Calculated properties

r2SCAN with spin-orbit coupling, self-consistent gives W4MnFeB4 (P4/m) a magnetic anisotropy constant K (r²SCAN, self-consistent) of -1.80 MJ/m³ and a MAE per magnetic atom (r2SCAN, self-consistent) of -0.592 meV.